Crystal & Space group & Theory & Real part ε1 of the complex permittivity for 633 nm light & Imaginary part of the dielectric function at 633 nm \\
\hline
CmSi₂ & #141 & r²SCAN & -5.5 & 18 \\
Hf₄RuCu & #123 & r²SCAN & 0.73 & 20 \\
Y2Ni3AgSi4 & P-4m2 & r²SCAN & -0.55 & 13 \\
WNi2Ir2 & C2/m & r²SCAN & 1.6 & 35 \\
ZrNb3C4 & R-3m & r²SCAN & -0.88 & 9.0 \\
Ba₅LaPd₄ & #12 & r²SCAN & -0.54 & 11 \\
NaIrIn₃ & #65 & r²SCAN & 0.04 & 22 \\
Ir₃Te₂Se₄ & #12 & r²SCAN & 14 & 12 \\
Y₂Ag₄Al₃ & #69 & r²SCAN & -0.86 & 20 \\
LaAg₂Si₂ & #139 & r²SCAN & 5.6 & 13 \\
Pd2ZnIn & Fm-3m & r²SCAN & -7.9 & 3.2 \\
Au₂AlSn & #11 & r²SCAN & -21 & 26 \\
SrScSi₄ & #55 & r²SCAN & -4.8 & 14 \\
TaNb15 & Cmmm & r²SCAN & -1.8 & 17 \\
MgIrPtZn & #216 & r²SCAN & -7.7 & 19 \\
YbNi₂H₆ & #191 & r²SCAN & 2.0 & 4.1 \\
Zr₄Cu₃As₈ & #115 & r²SCAN & 0.92 & 22 \\
Mg₂Pd₂Sn & #127 & r²SCAN & -18 & 15 \\
HfZrAuIn & #99 & r²SCAN & -2.3 & 13 \\
ScSbTe & I4/mmm & r²SCAN+rVV10 & 3.7 & 16 \\
AgPd₂Rh₃Se₈ & #160 & r²SCAN & 7.3 & 15 \\
Ga2Sn2Bi & P4/mbm & r²SCAN+rVV10 & -41 & 23 \\
SrRuIrGe2 & I-4m2 & r²SCAN & 4.5 & 15 \\
Ca₂RhC₂ & #164 & r²SCAN & 6.8 & 9.8 \\